First-principles data

LiZr3N4 in Pm-3m, spin-orbit: if heavy by DFT-r2SCAN => phonon-limited resistivity at 300 K along the best direction in r2SCAN, with any correction for spin-orbit coupling 20.80 μΩ cm, ratio of the highest to the lowest resistivity by direction in r2SCAN, with any correction for spin-orbit coupling 1.00, phonon-limited resistivity at 77 K by Ziman's formula 1.30 μΩ cm, rise of the phonon-limited resistivity with temperature at 300 K in r2SCAN, with any correction for spin-orbit coupling 0.476 % per K, Drude lifetime of the electrons at 300 K in r2SCAN, with any correction for spin-orbit coupling 9.2 fs, plasma energy in r2SCAN, with any correction for spin-orbit coupling 5.06 eV
Sc3CuO in Cmcm by DFT-r2SCAN => phonon-limited resistivity at 300 K along the best direction in r2SCAN, with any correction for spin-orbit coupling 70.54 μΩ cm
Y3MgRh4 in R-3m by DFT-r2SCAN => phonon-limited resistivity at 300 K along the best direction in r2SCAN, with any correction for spin-orbit coupling 5.53 μΩ cm